{"compound": "Al5IrZr", "space_group": "P4/mmm, #123", "method": "DFT-r2SCAN", "total magnetic moment per formula unit [μB]": 0.00}
{"compound": "Pt2VMoSe8", "space_group": "P2, #3", "method": "MS2", "remark": "doubtful; another spin order may be lower", "magnetic moment [μB per formula unit]": 0.89}
{"compound": "Fe4LaCsP4", "space_group": "P4/mmm, #123", "method": "DFT-r2SCAN", "total magnetic moment [μB/formula unit]": 0.00}
{"compound": "RuHfCa2O6", "space_group": "I4/m, #87", "method": "rSCAN", "remark": "another spin order may be lower", "total magnetic moment per formula unit [μB]": 2.0}
{"compound": "CuNiIr", "space_group": "P3m1, #156", "method": "DFT-HSE06", "remark": "another spin order may be lower", "total magnetic moment [μB/formula unit]": 1.44}
{"compound": "Ba3TeO6", "space_group": "P21/c, #14", "method": "DFT-r2SCAN", "total magnetic moment [μB per formula unit]": 0.00}
{"compound": "Li2IrAg", "space_group": "Fm-3m", "method": "DFT-r2SCAN", "magnetic moment [μB/formula unit]": 0.00}
{"compound": "CoPt2O", "space_group": "C2/m", "method": "DFT-r2SCAN", "magnetic moment [μB per formula unit]": 0.00}
{"compound": "Zr3Ge2", "space_group": "P4/mbm", "method": "DFT-PBEsol", "total spin moment [μB/formula unit]": 0.00}
{"compound": "Cd2Br3Cl", "space_group": "R-3m, #166", "method": "r2SCAN+rVV10", "total magnetic moment [μB per formula unit]": 0.00}
{"compound": "GaCr3O6", "space_group": "I41/amd", "method": "DFT-HSE06", "total magnetic moment per formula unit [μB]": 0.00}
{"compound": "TaY2S5", "space_group": "R-3m, #166", "method": "r2SCAN+rVV10", "remark": "the magnetic order is undecided", "total spin moment [μB per formula unit]": 1.00}
{"compound": "PuIn3S6", "space_group": "P21/m, #11", "method": "DFT-r2SCAN", "net moment per formula unit [μB]": 5.0}
{"compound": "NbFeF6", "space_group": "Fm-3m, #225", "method": "HLE17", "magnetic moment [μB per formula unit]": 3.00}
{"compound": "GaPt2Fe", "space_group": "I4/mmm, #139", "method": "DFT-PBEsol", "total spin moment per formula unit [μB]": 3.29}
{"compound": "SiB4As3", "space_group": "I-42m, #121", "method": "DFT-r2SCAN", "total magnetic moment [μB per formula unit]": 0.00}
{"compound": "BaNiIn4", "space_group": "Pmma", "method": "DFT-PBE", "net magnetic moment [μB per formula unit]": 0.00}
{"compound": "IrZn16P7N24", "space_group": "Pm, #6", "method": "r2SCANh", "net magnetic moment [μB/formula unit]": 0.00}
{"compound": "1T-MnLi2O2", "method": "DFT-PBE", "remark": "other calculations of this phase find no net moment", "total magnetic moment [μB per formula unit]": 5.0}
{"compound": "LiHfPd", "space_group": "P4/nmm", "method": "DFT-r2SCAN", "net magnetic moment [μB/formula unit]": 0.00}
{"compound": "IrBaSiO6", "space_group": "P312, #149", "method": "revTPSS", "remark": "another spin order may be lower", "net moment per formula unit [μB]": 2.48}
{"compound": "CuLuSe2", "space_group": "C2/m, #12", "method": "DFT-r2SCAN", "magnetic moment [μB/formula unit]": 0.00}
{"compound": "TiNi4", "space_group": "R-3m", "method": "HISS", "remark": "another spin order may be lower", "net moment per formula unit [μB]": 3.11}
{"compound": "CrNa2F4", "space_group": "P21/c, #14", "method": "r2SCAN+U", "remark": "the magnetic order is undecided", "net moment [μB/formula unit]": 4.00}